Calculations on hexagonal close-packed Zr with r²SCAN yield a cell volume V of 47.04 Å³, a number of atoms in the cell of 2 and a volume per atom of 23.52 Å³.
With PET-OMat-S (machine-learned potential), we obtain for ReAlPb (space group I4mm) a cell volume V of 108.6 Å³ and a number of formula units Z of 2.
Calculations on Ta₄Nb₂W₅ (space group P1̄) with r²SCAN yield a cell volume V of 185.8 Å³ and a number of atoms in the cell of 11.
Calculations on Mo₂SSe₃ (space group P3̄m1) with r2SCAN+rVV10 yield a cell volume V of 239.7 Å³ and a number of atoms in the cell of 12.
Calculations on Sr₂In (space group I4/mmm) with GGA-PBEsol yield a cell volume V (6 atoms) of 232.6 Å³ and a volume per atom of 38.77 Å³.
Calculations on Cu₂S (space group Pn3̄m) with PET-MAD-S 1.6 (machine-learned potential) yield a cell volume V of 119.3 Å³ and a number of atoms in the cell of 6.
Calculations on KMgAgTe₂ (space group I4̄m2) with r²SCAN yield a cell volume V (Z = 2) of 310.9 Å³.
Calculations on Ca₂Cu₃O₆ (space group C2/m) with GGA-PBEsol yield a cell volume V of 277.6 Å³, a number of formula units Z of 2 and a volume per atom of 12.62 Å³.